First-principles data

compound & space group & theory & volume of the conventional unit cell (Z = 1) [Å³] & volume per atom [Å³] \\
\hline
MoS3SnTe & P3m1 & HSE06+D3(BJ) & 125.5 & 20.92 \\